Calculated properties

CsNa₂Bi (Fm-3m) | OFR2 | cell volume 534.2 Å³ | number of atoms in the cell 16 | volume per atom 33.39 Å³
MoNi₁₅Al₄ (P4/mmm) | r2SCAN | cell volume (20 atoms) 221.6 Å³
HfTa₄CN₃ (Cm) | SG4 | cell volume 211.4 Å³ | number of formula units Z 2
simple cubic tin | PET-OMAD-S (machine-learned potential) | cell volume (1 atom) 27.83 Å³
praseodymium hexaboride (Pm-3m) | revPBE | cell volume (7 atoms) 72.31 Å³
ZrGeSi2O8 (P3) | rigid-ion Morse (force field) | cell volume 243.8 Å³ | number of atoms in the cell 12
TiIrGa (Pnma) | r2SCAN | cell volume 182.8 Å³ | number of atoms in the cell 12 | volume per atom 15.23 Å³
MgAs₂Br₂ (P-3m1) | r2SCAN+rVV10 | cell volume 131.3 Å³ | number of atoms in the cell 5
HgBiSb (R3m) | r2SCAN+rVV10 | cell volume (hexagonal axes, 9 atoms) 291.6 Å³
CdI2-type hafnium disulfide | PET-MAD-S 1.6+D3(BJ) (machine-learned potential) | cell volume 67.08 Å³ | number of formula units Z 1 | volume per atom 22.36 Å³
MnFe₂Ni₉ (P4/mmm) | PET-OMat-S (machine-learned potential) | cell volume (12 atoms) 133.3 Å³ | volume per atom 11.10 Å³
ordered Ba₀.₅Sr₀.₅TaNO₂ (I-42m) | PBE | cell volume 273.5 Å³ | number of atoms in the cell 20
Nb₅MoSn₂ (P-4m2) | r2SCAN | cell volume (8 atoms) 145.9 Å³
FeMn (Pm-3m) | MACE-MPA-0 (machine-learned potential) | cell volume 22.19 Å³ | number of formula units Z 1 | volume per atom 11.09 Å³
AuAl (P4/nmm) | r2SCAN | cell volume (4 atoms) 67.04 Å³
BaY₂FeO₅ (Immm) | SevenNet-0 (machine-learned potential) | cell volume 260.5 Å³ | number of formula units Z 2